| compound | symmetry | functional | distance to the next conduction band [eV] | hole mass [m_e] | hole density of states mass [m_e] | effective density of valence states at 300 K [per cm³] |
|---|---|---|---|---|---|---|
| Rb2NaTmCl6 | Fm-3m | r2SCAN+rVV10 | 0.01 | 2.2 | 8.5 | 6.2e+20 |